PET-OMAD-S (machine-learned potential) run on Ir2SbAsS2 (P21) finished: volume of the conventional unit cell = 206.5 Å³, number of atoms in the cell = 12, volume per atom = 17.21 Å³
HSE06+D3 run on Al2SnTe (I-42d) finished: unit cell volume = 463.5 Å³, number of formula units Z = 4
PET-OMat-S (machine-learned potential) run on Fe3CoPd2 (P3m1) finished: volume of the conventional unit cell = 78.06 Å³, number of formula units Z = 1
PBE+U run on Li2Mn3AlO8 (P2/c) finished: unit cell volume (28 atoms) = 282.5 Å³, volume per atom = 10.09 Å³
r2SCAN+U run on Ba6Mo2Tc3O18 (R-3m) finished: unit-cell volume (hexagonal axes, 87 atoms) = 1183 Å³
HSE06 run on Na2PtS2 (Cmc21) finished: cell volume (20 atoms) = 404.0 Å³
PBEsol run on K2Li3AgV2O8 (P-4) finished: unit cell volume = 206.6 Å³, number of formula units Z = 1, volume per atom = 12.91 Å³
r2SCAN+rVV10 run on CdTe (Pm-3n) finished: unit cell volume (12 atoms) = 519.8 Å³, volume per atom = 43.32 Å³
r2SCAN+U run on MnPtIrO6 (P-31c) finished: volume of the unit cell (Z = 2) = 198.9 Å³, volume per atom = 11.05 Å³
r2SCAN+rVV10 run on FrRbCu2Po2 (Cm) finished: unit-cell volume (12 atoms) = 428.5 Å³, volume per atom = 35.71 Å³
PBEsol run on AuSb (P21/m) finished: volume of the conventional unit cell (4 atoms) = 87.64 Å³
PET-OMat-S (machine-learned potential) run on Cs3SbAsI9 (P3m1) finished: cell volume = 670.4 Å³, number of formula units Z = 1
AM05 run on Zn2TeS (P-4m2) finished: cell volume = 93.57 Å³, number of formula units Z = 1, volume per atom = 23.39 Å³
r2SCAN run on Ti2Re2AlC3 (P63/mmc) finished: volume of the conventional unit cell (Z = 2) = 181.3 Å³
PBE run on CsGaTe2 (C2/c) finished: conventional cell volume (Z = 4) = 697.2 Å³
r2SCAN run on Cu3Ge (P63/mmc) finished: unit cell volume (8 atoms) = 99.07 Å³
r2SCAN run on Os3Ge4As3 (I4mm) finished: cell volume = 658.0 Å³, number of formula units Z = 4, volume per atom = 16.45 Å³
r2SCAN+U+rVV10 run on WB2O6 (P21212) finished: conventional cell volume (18 atoms) = 213.1 Å³
LAK run on NaMgAs (P4/nmm) finished: cell volume (Z = 2) = 138.6 Å³
PBE+D3(BJ) run on ordered ZrS1.5Se0.5 (P-3m1) finished: volume of the conventional unit cell = 269.2 Å³, number of atoms in the cell = 12, volume per atom = 22.43 Å³
r2SCAN run on AgHg2AlS4 (I-42m) finished: conventional cell volume (Z = 2) = 376.6 Å³
r2SCAN+rVV10 run on Mg2ZnS3 (C2/m) finished: volume of the unit cell = 408.2 Å³, number of formula units Z = 4, volume per atom = 17.01 Å³
vdW-DF3-opt1 run on ordered CuSn0.5Ge0.5P2 (I-4) finished: volume of the conventional unit cell = 316.2 Å³, number of atoms in the cell = 16
r2SCAN run on TiMo2RuN4 (P-3m1) finished: volume of the conventional unit cell (Z = 1) = 78.89 Å³, volume per atom = 9.862 Å³